Computed values

formula, space group, functional, V_zz at the La nucleus [×10²¹ V/m²], η of the EFG at La, magnitude of the La quadrupole coupling constant [MHz], highest La NQR frequency [MHz]
NaPb2LaS4, I4/mmm, r²SCAN+rVV10, -3.50, 0.00, 17.4, 3.73